Zr$_{4}$PdZn$_{3}$ in P4/mmm, tetragonal / r2SCAN meta-GGA / net magnetic moment μ 0.1 μB/atom